Simulation summary

MgO(100) [Fm-3m] covered by Rh(100) [Fm-3m]
functional: r2SCAN+rVV10
remark: this method failed a lab check: work of separation
work of separation: 1.08 J m-2

Pnma Sr2Si(100) on R-3c LaAlO3(0001)
functional: r2SCAN+rVV10
work of separation: 1.10 J m-2
shortest film–substrate distance: 2.48 angstrom
dipole-induced potential shift at the interface: 0.31 eV

interface between Cu(111) and ζ-Fe2N-type V2C(110)
functional: r2SCAN+rVV10
work of separation: 3.24 J m-2
Wad (capped at 2γ_metal): 3.24 J m-2
contact angle: 42 degrees
interfacial distance: 1.75 angstrom

MoC(10-11) [P-6m2] covered by Ta3AlC2(0001) [P63/mmc]
functional: r2SCAN+rVV10
work of separation: 5.19 J m-2
shortest film–substrate distance: 2.30 angstrom
ΔΦ (Ta3AlC2 relative to MoC): 1.07 eV

interface between Rh(001) and rutile-type ZnF2(100)
functional: r2SCAN+rVV10
remark: this method failed a lab check: a work of adhesion's change between two substrates
work of separation: 0.86 J m-2
Wad (capped at 2γ_metal): 0.86 J m-2
contact angle: 136 degrees

I4/mcm SrS2(001) on Fm-3m BaS(100)
functional: r2SCAN+rVV10
work of separation: 0.383 J m-2
shortest film–substrate distance: 3.29 angstrom
dipole-induced potential shift at the interface: 0.426 eV

P63/mmc NiAs(10-10) on F-43m GaAs(110)
functional: r2SCAN+rVV10
remark: this method failed a lab check: work of separation
work of separation: 0.79 J m-2

Fm-3m BaF2(111) on Fm-3m PbF2(111)
functional: r2SCAN+rVV10
work of separation: 0.781 J m-2
shortest film–substrate distance: 2.57 angstrom
dipole-induced potential shift at the interface: -0.341 eV

Fm-3m LaS(100) on Pbcn Rh2S3(100)
functional: r2SCAN+rVV10
remark: this method failed a lab check: work of separation
work of separation: 2.05 J m-2

Zr3GeO8(001) [I-42m] covered by Mo5Ge3(100) [I4/mcm]
functional: r2SCAN+rVV10
remark: this method failed a lab check: work of separation
work of separation: 1.36 J m-2

Fm-3m LaMg3(110) on P-6m2 WC(10-10)
functional: r2SCAN+rVV10
work of separation: 3.15 J m-2
shortest film–substrate distance: 2.25 angstrom
ΔΦ (LaMg3 relative to WC): -1.79 eV

Y2O3(110) [Ia-3] covered by InF3(10-14) [R-3c]
functional: r2SCAN+rVV10
work of separation: 2.65 J m-2
shortest film–substrate distance: 2.08 angstrom
dipole-induced potential shift at the interface: 3.37 eV

SrHfO3(010) [Pnma] covered by AuSn(10-10) [P63/mmc]
functional: r2SCAN+rVV10
remark: this method failed a lab check: work of separation
work of separation: 0.795 J m-2

Mg3P2(110) [Ia-3] covered by HfO2(110) [Fm-3m]
functional: r2SCAN+rVV10
work of separation: 1.53 J m-2
shortest film–substrate distance: 1.90 angstrom
dipole-induced potential shift at the interface: -1.92 eV

Cu2ZnSiTe4(001) [I-42m] covered by La4O4Se3(100) [Amm2]
functional: r2SCAN+rVV10
work of separation: 0.500 J m-2
shortest film–substrate distance: 1.85 angstrom
dipole-induced potential shift at the interface: -1.02 eV

R-3m GeSb2Te4(0001) on P-3m1 CaCd2As2(0001)
functional: r2SCAN+rVV10
work of separation: 0.51 J m-2
shortest film–substrate distance: 2.97 angstrom
dipole-induced potential shift at the interface: 0.41 eV

P42/mnm Ti2N(210) on Pm-3m YMg(110)
functional: r2SCAN+rVV10
work of separation: 2.49 J m-2
shortest film–substrate distance: 2.23 angstrom
ΔΦ (Ti2N relative to YMg): 0.26 eV

InPS4(100) [I-4] covered by AlInAs2(001) [P-4m2] [zincblende (100)]
functional: r2SCAN+rVV10
work of separation: 0.333 J m-2
shortest film–substrate distance: 2.55 angstrom
dipole-induced potential shift at the interface: -0.454 eV

Au(111) [Fm-3m] covered by IrGe4(0001) [P3121]
functional: r2SCAN+rVV10
work of separation: 2.11 J m-2
shortest film–substrate distance: 2.51 angstrom
ΔΦ (IrGe4 relative to Au): -0.723 eV

Ti5Se4(100) [I4/m] covered by PrPt2(111) [Fd-3m]
functional: r2SCAN+rVV10
work of separation: 1.61 J m-2
shortest film–substrate distance: 2.34 angstrom
ΔΦ (PrPt2 relative to Ti5Se4): 0.532 eV

Pnma ThSe2(001) on P63/mmc BN(0001)
functional: r2SCAN+rVV10
work of separation: 0.346 J m-2
shortest film–substrate distance: 3.22 angstrom
dipole-induced potential shift at the interface: 1.84 eV

PbCl2(001) [Pnma] covered by NiGe(101) [Pnma]
functional: r2SCAN+rVV10
remark: this method failed a lab check: work of separation
work of separation: 0.69 J m-2

Po(100) [Pm-3m] covered by HfB12(100) [Fm-3m]
functional: r2SCAN+rVV10
work of separation: 1.19 J m-2
shortest film–substrate distance: 2.39 angstrom
ΔΦ (HfB12 relative to Po): -0.67 eV

SnO2(110) [P42/mnm] covered by CaIr2P2(10-10) [P3221]
functional: r2SCAN+rVV10
work of separation: 1.77 J m-2
shortest film–substrate distance: 2.21 angstrom
dipole-induced potential shift at the interface: -2.43 eV